DFT results

r2SCAN+U+rVV10 gives FeO(OH)·H$_{2}$O (P1) a volume of the conventional unit cell (14 atoms) of 110.7 Å³. DFT (r2SCAN) predicts that LaZnAl$_{3}$ (I4mm) has a cell volume V of 203.3 Å³ and a number of atoms in the cell of 10. PET-OMAD-S (machine-learned potential) predicts that B2 LaMg (Pm-3m) has a unit cell volume (2 atoms) of 60.08 Å³ and a volume per atom of 30.04 Å³. hybrid DFT (HSE06) predicts that W$_{2}$RuPt$_{2}$Si$_{4}$ (P3m1) has a volume of the unit cell (Z = 1) of 146.6 Å³. DFT (r2SCAN) gives VRu$_{2}$Zn (Fm-3m) a unit cell volume (Z = 4) of 212.8 Å³. DFT (r2SCAN) predicts that RbKHgBr4 (Cmcm) has a volume of the conventional unit cell (28 atoms) of 1154 Å³. DFT (PBE) predicts that ScSbGa$_{4}$Al$_{2}$N$_{8}$ (I-4m2) has a volume of the unit cell (32 atoms) of 406.1 Å³. DFT (PBE) gives Cu3Au-type Ni$_{3}$Mn a cell volume (4 atoms) of 45.38 Å³.